Calculated properties

| formula | symmetry | theory | remark | result |
|---|---|---|---|---|
| Sr2MgBiP | Cmc21 | HSE06 + SOC | - | undoped conductivity over relaxation time (600 K) 0.00028 ×10¹⁸ per Ω m s; undoped conductivity over relaxation time (900 K) 0.011 ×10¹⁸ per Ω m s |
| selenium monosulfide (SeS) | #5 | r2SCAN + SOC | - | undoped conductivity over relaxation time (900 K) 0.00089 ×10¹⁸ per Ω m s |
| SrCaZnSb2 | #36 | r2SCAN + SOC | The undoped crystal's own electrons and holes change the coefficient by 10 μV/K or more up to 10¹⁹ per cm³ at 600 K and up to 10¹⁹ at 900 K, and the second set's often at heavier doping and lower temperature too. Those values, of which some even have their sign reversed, hang on the gap, and on giving electrons and holes the same relaxation time. r2SCAN usually makes a gap too narrow. HSE06 gives these bands a gap of 0.42 eV | undoped conductivity over relaxation time (c, 300 K) 0.0067 ×10¹⁸ per Ω m s; undoped conductivity over relaxation time (c, 600 K) 0.22 ×10¹⁸ per Ω m s; undoped conductivity over relaxation time (c, 900 K) 0.84 ×10¹⁸ per Ω m s |
| Cu2Ga2Te3Se | #5 | r2SCAN + SOC | The undoped crystal's own electrons and holes change the coefficient by 10 μV/K or more up to 10¹⁹ per cm³ at 900 K, and the second set's often at heavier doping and lower temperature too. Those values hang on the gap, and on giving electrons and holes the same relaxation time. r2SCAN usually makes a gap too narrow. HSE06 gives these bands a gap of 1.19 eV | undoped conductivity over relaxation time (300 K) 1.1e-05 ×10¹⁸ per Ω m s; undoped conductivity over relaxation time (600 K) 0.0096 ×10¹⁸ per Ω m s; undoped conductivity over relaxation time (900 K) 0.13 ×10¹⁸ per Ω m s |